Calculated properties

SrFeP2O7 [P21/c] | r2SCAN+U | V_zz(Sr) 2.80 ×10²¹ V/m² | EFG asymmetry parameter η at the Sr site 0.85 | Sr NQCC (absolute value) 20.7 MHz | maximum strontium nuclear quadrupole resonance (NQR) frequency 3.23 MHz | V_zz(Fe) 12.9 ×10²¹ V/m² | EFG asymmetry parameter η at the Fe site 0.65
MnV₄O₁₂ (manganese vanadium oxide) [C2, No. 5] | r2SCAN+U | V_zz(Mn) -3.42 ×10²¹ V/m² | EFG asymmetry parameter η at the Mn site 0.34 | Mn NQCC (absolute value) 27.3 MHz | maximum manganese nuclear quadrupole resonance (NQR) frequency 8.01 MHz
Ni-Fe-Al compound Ni₂FeAl [I4/mmm, No. 139] | DFT-r2SCAN | V_zz(Al) 0.31 ×10²¹ V/m² | EFG asymmetry parameter η at the Al site 0.00 | Al NQCC (absolute value) 1.10 MHz | maximum aluminum nuclear quadrupole resonance (NQR) frequency 0.330 MHz
Fe-Co-Rh compound Fe₆CoRh [Cmmm, No. 65] | DFT-r2SCAN | V_zz(Co) -0.73 ×10²¹ V/m² | EFG asymmetry parameter η at the Co site 0.40 | Co NQCC (absolute value) 7.44 MHz | maximum cobalt nuclear quadrupole resonance (NQR) frequency 1.57 MHz | V_zz(Rh) 2.23 ×10²¹ V/m² | EFG asymmetry parameter η at the Rh site 0.40
PdCrTe₆ (palladium chromium telluride) [P-1, No. 2] | r2SCAN+rVV10 | V_zz(Pd) 2.03 ×10²¹ V/m² | EFG asymmetry parameter η at the Pd site 0.07 | Pd NQCC (absolute value) 32.5 MHz | maximum palladium nuclear quadrupole resonance (NQR) frequency 9.73 MHz | V_zz(Cr) -2.27 ×10²¹ V/m² | EFG asymmetry parameter η at the Cr site 0.60
La2InSn9 [P4/mmm] | DFT-r2SCAN | V_zz(La) 0.35 ×10²¹ V/m² | EFG asymmetry parameter η at the La site 0.00 | La NQCC (absolute value) 1.72 MHz | maximum lanthanum nuclear quadrupole resonance (NQR) frequency 0.369 MHz | V_zz(In) 1.60 ×10²¹ V/m² | EFG asymmetry parameter η at the In site 0.00
Al2SiSe [I-42d] | DFT-r2SCAN | V_zz(Al) -5.28 ×10²¹ V/m² | EFG asymmetry parameter η at the Al site 0.48 | Al NQCC (absolute value) 18.7 MHz | maximum aluminum nuclear quadrupole resonance (NQR) frequency 5.39 MHz | V_zz(Si) -0.22 ×10²¹ V/m² | EFG asymmetry parameter η at the Si site 0.00
NaCuZrSe₂S [Cmcm, No. 63] | DFT-r2SCAN | V_zz(Se) 7.68 ×10²¹ V/m² | EFG asymmetry parameter η at the Se site 0.10 | V_zz(S) 2.10 ×10²¹ V/m² | EFG asymmetry parameter η at the S site 0.30 | S NQCC (absolute value) 3.53 MHz | maximum sulfur nuclear quadrupole resonance (NQR) frequency 1.79 MHz
Hf-Zr-Nb compound Hf₂ZrNb [P4/mmm, No. 123] | DFT-r2SCAN | V_zz(Hf) 3.88 ×10²¹ V/m² | EFG asymmetry parameter η at the Hf site 0.00 | Hf NQCC (absolute value) 316 MHz | maximum hafnium nuclear quadrupole resonance (NQR) frequency 67.7 MHz | V_zz(Zr) -4.38 ×10²¹ V/m² | EFG asymmetry parameter η at the Zr site 0.00
Ag-Au-In compound Ag₄Au₄In [I4/mmm, No. 139] | DFT-r2SCAN | V_zz(Ag) 2.81 ×10²¹ V/m² | EFG asymmetry parameter η at the Ag site 0.32 | V_zz(In) -1.23 ×10²¹ V/m² | EFG asymmetry parameter η at the In site 0.00 | In NQCC (absolute value) 22.9 MHz | maximum indium nuclear quadrupole resonance (NQR) frequency 3.81 MHz
BiCdS2Cl [Pnma] | DFT-r2SCAN | V_zz(Bi) -32.0 ×10²¹ V/m² | EFG asymmetry parameter η at the Bi site 0.10 | Bi NQCC (absolute value) 326 MHz | maximum bismuth nuclear quadrupole resonance (NQR) frequency 54.3 MHz | V_zz(Cd) -7.74 ×10²¹ V/m² | EFG asymmetry parameter η at the Cd site 0.28
Sc-Co-Ga compound ScCo₃Ga₂ [P6/mmm, No. 191] | DFT-r2SCAN | V_zz(Ga) -10.6 ×10²¹ V/m² | EFG asymmetry parameter η at the Ga site 0.81 | Ga NQCC (absolute value) 43.9 MHz | maximum gallium nuclear quadrupole resonance (NQR) frequency 24.2 MHz
Nb4S9Br8 [I4mm] | r2SCAN+rVV10 | V_zz(Nb) 4.48 ×10²¹ V/m² | EFG asymmetry parameter η at the Nb site 0.18 | Nb NQCC (absolute value) 34.6 MHz | maximum niobium nuclear quadrupole resonance (NQR) frequency 5.76 MHz
Ba-Mg-Ga compound BaMg₉Ga₃ [C2/m, No. 12] | DFT-r2SCAN | V_zz(Ba) -3.35 ×10²¹ V/m² | EFG asymmetry parameter η at the Ba site 0.06 | Ba NQCC (absolute value) 19.1 MHz | maximum barium nuclear quadrupole resonance (NQR) frequency 9.55 MHz
Sc2Pt2Sn [C2/c] | DFT-r2SCAN | V_zz(Sc) -1.47 ×10²¹ V/m² | EFG asymmetry parameter η at the Sc site 0.78 | Sc NQCC (absolute value) 7.83 MHz | maximum scandium nuclear quadrupole resonance (NQR) frequency 1.57 MHz | V_zz(Sn) -3.03 ×10²¹ V/m² | EFG asymmetry parameter η at the Sn site 0.01
ordered Ti₂In₀.₅Al₀.₅ [C2/m, No. 12] | DFT-r2SCAN | V_zz(In) 14.1 ×10²¹ V/m² | EFG asymmetry parameter η at the In site 0.15 | In NQCC (absolute value) 264 MHz | maximum indium nuclear quadrupole resonance (NQR) frequency 43.9 MHz | V_zz(Al) 2.15 ×10²¹ V/m² | EFG asymmetry parameter η at the Al site 0.23
EuAlTeO₆ [P312, No. 149] | DFT-r2SCAN | V_zz(O) 10.1 ×10²¹ V/m² | EFG asymmetry parameter η at the O site 0.49 | O NQCC (absolute value) 6.25 MHz | maximum oxygen nuclear quadrupole resonance (NQR) frequency 1.80 MHz
Ba₂YSnO₆ (barium yttrium tin oxide) [Fm-3m, No. 225] | DFT-r2SCAN | V_zz(Ba) 0.00 ×10²¹ V/m² | V_zz(Y) 0.00 ×10²¹ V/m² | V_zz(Sn) 0.00 ×10²¹ V/m² | V_zz(O) 1.25 ×10²¹ V/m² | EFG asymmetry parameter η at the O site 0.00 | O NQCC (absolute value) 0.772 MHz
Ca-Pd-Al compound CaPd₃Al₂ [P6/mmm, No. 191] | DFT-r2SCAN | V_zz(Ca) 1.31 ×10²¹ V/m² | EFG asymmetry parameter η at the Ca site 0.00 | Ca NQCC (absolute value) 1.29 MHz | maximum calcium nuclear quadrupole resonance (NQR) frequency 0.277 MHz | V_zz(Pd) -7.28 ×10²¹ V/m² | EFG asymmetry parameter η at the Pd site 0.43
Y₃TeSe₂ [P-3m1, No. 164] | r2SCAN+rVV10 | V_zz(Te) 5.00 ×10²¹ V/m² | EFG asymmetry parameter η at the Te site 0.00 | V_zz(Se) -1.48 ×10²¹ V/m² | EFG asymmetry parameter η at the Se site 0.00
Cs(NH₃)₂Te [C2/c, No. 15] | r2SCAN+rVV10 | V_zz(Cs) -10.3 ×10²¹ V/m² | EFG asymmetry parameter η at the Cs site 0.54 | Cs NQCC (absolute value) 0.854 MHz | maximum cesium nuclear quadrupole resonance (NQR) frequency 0.177 MHz | V_zz(N) -7.27 ×10²¹ V/m² | EFG asymmetry parameter η at the N site 0.04
Rh-Nb-In compound Rh₂NbIn [P4/mmm, No. 123] | DFT-r2SCAN | V_zz(Rh) 2.22 ×10²¹ V/m² | EFG asymmetry parameter η at the Rh site 0.00 | V_zz(Nb) 0.96 ×10²¹ V/m² | EFG asymmetry parameter η at the Nb site 0.00 | Nb NQCC (absolute value) 7.46 MHz | maximum niobium nuclear quadrupole resonance (NQR) frequency 1.24 MHz
Ca₃CrN₄ (calcium chromium nitride) [Pnma, No. 62] | DFT-r2SCAN | V_zz(Cr) 2.36 ×10²¹ V/m² | EFG asymmetry parameter η at the Cr site 0.30 | Cr NQCC (absolute value) 8.55 MHz | maximum chromium nuclear quadrupole resonance (NQR) frequency 4.34 MHz
EuSn₂P₂ (europium tin phosphide) [R-3m, No. 166] | r2SCAN+rVV10 | V_zz(P) -2.83 ×10²¹ V/m² | EFG asymmetry parameter η at the P site 0.00